Calculated properties

GeSeS (P21/c), F on S's site by r2SCAN+rVV10 with HSE06 band edges → unpaired electrons (charge +1) 0.00, unpaired electrons (charge 0) 1, unpaired electrons (charge -1) 0.00
Cd2PbAs2 (P-3m1) by r2SCAN+rVV10 → interband ε2 (0.5 eV) 0.91, interband ε2 (0.75 eV) 4.9, interband ε2 (1 eV) 8.9, interband ε2 (1.25 eV) 19, interband ε2 (1.5 eV) 37, interband ε2 (2 eV) 23
Ag4CaAs2 (R-3m) by vdW-DF-cx (remark: doubtful: it includes the strain energy of another functional's geometry) → energy of formation -0.30 eV/atom
MgB2SiN4 (I-42m) by MACE-MPA-0 (machine-learned potential) → energy of formation -0.81 eV/atom
Ba2TiSi2O8 (P4bm) by r2SCAN → density 4.41 g/cm³, energy above competing phases -19 meV/atom, cohesive energy 6.43 eV/atom; vs experiment: density = 4.43 g/cm³ (fresnoite)
tetragonal Ta4N5(001) on a tetragonal Nb4N5(001) substrate by r2SCAN+rVV10 → work of separation 3.75 J/m², shortest distance across 2.11 Å, contact potential -0.279 eV
scandium(II) iodide (P6_3mc) by r2SCAN+rVV10 → electrons per atom (filled shells, Sc 3d) 1.9, band centre from the Fermi level (filled shells, Sc 3d) -2.82 eV, electrons per atom (filled shells, I 5p) 5.3, band centre from the Fermi level (filled shells, I 5p) -4.92 eV
Hf3Co2Cu2Bi4 (P-4m2) by HSE06 → calculated band gap 0.15 eV
Fe5AlSi4 (P4/mmm) by r2SCAN → bulk modulus 258 GPa
SrSc3(BO3)4 (R32) by r2SCAN → magnetisation 0.052 T, spin polarisation at Fermi level -97 %
K2PdF3Cl (Amm2) by PBEsol → volume 19.6 Å³/atom
Rb2KScBr6 (C2/m) by HSE06 → calculated least direct gap 4.77 eV, calculated band gap with spin-orbit coupling 4.72 eV
Pd6PtCu (P4/mmm) by r2SCAN → reflectance (450 nm) 66 %, reflectance (550 nm) 70 %, reflectance (633 nm) 73 %, reflectance (650 nm) 74 %
LaNb2Os2 (I4/mmm) by r2SCAN → mean interband ε2 from 800 to 2500 nm 29
CoPtNi2Al2 (P4mm) by PBEsol → transverse speed of sound in a polycrystal 2.679 km/s, elastic Debye temperature 391.4 K
barium cuprate (Cmmm), -0.8% uniaxial strain along [010] by PET-MAD-S 1.6 (machine-learned potential) → energy relative to the unstrained cell 0.652 meV/atom, uniaxial stress, positive in tension -1.730 GPa